formula & symmetry & case & functional & mean isomer shift δ with respect to metallic iridium [mm/s] \\
\hline
Y3Ir7B2 & R-3m & 193Ir Mössbauer spectrum & DFT (r2SCAN) & 0.59 \\